DFT results

crystal & space group & functional & result \\
\hline
Hg$_2$Cd$_3$ZnS$_4$Se$_2$ & P1 & DFT (r2SCAN) & unit cell volume 307.7 Å³; number of atoms in the cell 12 \\
HgAgKS$_2$ & P$\bar{1}$ & SevenNet-0 (machine-learned potential) & unit cell volume 286.5 Å³; number of formula units Z 2 \\